Calculated properties

Within r2SCAN, cubic C1 In1 Yb3 in Pm-3m, cubic (-1% [111] uniaxial strain) is found to have a volume of 24.6 A^3/atom.
LaLi5F8 in I-4m2 was studied in HSE06 (remark: without LO-TO splitting), where its ω_max(Γ) equals 544 cm⁻¹.
The H interstitial (H_{i}) in anosovite-type tritantalum pentanitride (at the chemical potential limit most favorable to the defect) was studied in r2SCAN with HSE06 band edges, where its defect formation energy of the +1 charge state for E_F at the valence band edge equals -0.83 eV, its defect formation energy of the 0 charge state for E_F at the valence band edge equals 1.40 eV and its defect formation energy of the -1 charge state for E_F at the valence band edge equals 4.00 eV.
tetragonal C8 N8 Ni2 W1 in I4/mcm, tetragonal was studied in r2SCAN+SOC (remark: The undoped crystal's own electrons and holes change the coefficient by 10 μV/K or more up to 10¹⁸ per cm³ at 900 K, and the second set's often at heavier doping and lower temperature too. Those values hang on the gap, and on giving electrons and holes the same relaxation time. r2SCAN usually makes a gap too narrow), where its undoped thermopower at 600 K with ∇T along a equals 248 μV/K, its thermopower S (undoped, c direction, 600 K) equals 501 μV/K and its thermopower S (undoped, c direction, 900 K) equals 370 μV/K.
Within r2SCAN+rVV10, monoclinic As3 Cs3 Ru2 in P21/m, monoclinic is found to have a D(E_F) of 0.64 per eV per atom.
Within PBEsol, hexagonal Pb1 Si1 Sn2 in P-6m2, hexagonal (uniaxial ε_[0001] = -3%, ε_⊥ = 0) is found to have an energy relative to the unstrained structure of 8.172 meV per atom and a uniaxial tensile stress (negative in compression) of -2.841 GPa.
Within revTPSS, trigonal ordered Ga0.2Al0.8 in P-3m1, trigonal is found to have a formation energy of -0.01 eV/atom.
Within HSE06, BaSr2S3 in Immm is found to have a calculated widest band gap in the vicinity of the Fermi level of 3.299 eV and a calculated E_LUMO − E_HOMO of 3.299 eV.
orthorhombic Hf1 Mo4 Nb1 in Cmmm, orthorhombic was studied in r2SCAN, where its mean Bader charge on hafnium atoms equals 1.15 e, its mean Bader charge on niobium atoms equals 0.51 e and its mean Bader charge on molybdenum atoms equals -0.42 e.
Within r2SCAN+rVV10 shifted to the HSE06 gap, tetragonal Cs5 H1 I4 in I4, tetragonal is found to have a long-wavelength limit of the optical refractive index n_∞ of 1.69, an ion-clamped dielectric constant of 2.86, a refractive index n (λ = 589 nm) of 1.73, an optical birefringence (λ → ∞) of 0.001, a birefringence Δn at 589 nm of 0.002 and an Abbe number V_d of 25.
Within HSE06, a Te substitutional on Se (Te_{Se}) in stannite Ag2CdSnSe4 (1 out of 20) is found to have an energy of substitution of 0.32 eV.
The (010) surface of SrMn2F6 in C2/m (4.1 Å film) was studied in r2SCAN+rVV10 (remark: not the ground state), where its total magnetic moment per atom equals 1.11 Bohr magnetons per atom.
rhombohedral Ca1 Cl6 In2 Mn1 in R-3, rhombohedral was studied in r2SCAN+U+rVV10 shifted to the HSE06 gap, where its long-wavelength limit of the optical refractive index n_∞ equals 1.95, its ion-clamped dielectric constant equals 3.82, its refractive index n (λ = 589 nm) equals 2.02, its optical birefringence (λ → ∞) equals 0.013, its birefringence Δn at 589 nm equals 0.010 and its Abbe number V_d equals 21.
Within r2SCAN+rVV10 shifted to the HSE06 gap, trigonal Br6 In1 Mg1 Tm1 in P-31c, trigonal (remark: 4f levels left out) is found to have a direct absorption edge (α = 1 μm⁻¹) of 4.11 eV, a calculated absorption onset energy minus bandgap of 0.24 eV, a direct absorption edge (α = 10 μm⁻¹) of 4.25 eV, an α at 589 nm (direct transitions only) of 0.00 per μm and an ideal solar cell efficiency for a 0.5 μm thick absorber with direct absorption only of 0.0 %.
rhombohedral ordered Rb0.5K0.5Br in R-3m, rhombohedral was studied in r2SCAN+rVV10, where its EFG tensor eigenvalue V_zz for Rb equals -0.90 ×10²¹ V/m², its asymmetry parameter of the electric field gradient at Rb equals 0.00, its absolute value of the nuclear quadrupole coupling constant of rubidium equals 2.92 MHz, its maximum rubidium nuclear quadrupole resonance (NQR) frequency equals 1.46 MHz, its EFG tensor eigenvalue V_zz for K equals 0.30 ×10²¹ V/m² and its asymmetry parameter of the electric field gradient at K equals 0.00.
Within r2SCAN+D3(BJ), monoclinic Bi2 In1 Sb1 Te6 in Cm, monoclinic is found to have a calculated minimum direct band gap of 0.766 eV.
SrCaPdSi3 in Fmmm was studied in r2SCAN, where its n(Pd 4d) per atom summed over filled states equals 9.5, its normalized first moment of the occupied Pd 4d projected density of states about E_F equals -3.24 eV, its n(Si 3p) per atom summed over filled states equals 3.3 and its normalized first moment of the occupied Si 3p projected density of states about E_F equals -2.74 eV.
Within LAK, tetragonal ordered K1.5Rb0.5S in P-4m2, tetragonal (at 0.5 GPa) is found to have a volume of 34.2 A^3/atom.
Within r2SCAN, trigonal La3 Mg1 N6 P2 in P-3m1, trigonal is found to have a plasma frequency of 1.77 eV, a square root of the mean-square Fermi velocity of 2.91 ×10⁵ m/s, a resistivity–mean free path product (ρλ) of 46.9 ×10⁻¹⁶ Ω m², a minimum plasma energy ħω_p of 0.77 eV, a largest intraband plasma frequency of 2.87 eV and a resistivity–mean free path product along the best axis of 18.3 ×10⁻¹⁶ Ω m².
Within MACE-MPA-0 (machine-learned potential), tetragonal Ba2 O6 Sc1 Ta1 in P4/mmm, tetragonal is found to have a G_VRH of 90.91 GPa, a polycrystalline Young's modulus (Hill) of 226.1 GPa, a C11 of 290.3 GPa, a C12 of 90.57 GPa, a C13 of 81.45 GPa and a C33 of 242.5 GPa.
Within BEEF-vdW, orthorhombic Ca2 Cd1 Pt2 in Immm, orthorhombic is found to have a near-Fermi-level density of states (DOS, window half-width ≈ 0.2 eV) of 0.418 states/eV per atom.
Within r2SCAN, Ta6Nb5Pt in Immm is found to have a volume of 17.6 A^3/atom.
Within HSE06, Sr2YNi2GaO7 in Ima2 is found to have a calculated electronic band gap of 2.61 eV.
trigonal At1 Br3 Mn2 in P-3m1, trigonal was studied in r2SCAN+U+rVV10, where its hull distance equals 0.0 meV per atom, its volumetric mass density equals 5.20 g/cm3 and its heat of formation with spin-orbit effects included equals -1.045 eV/atom.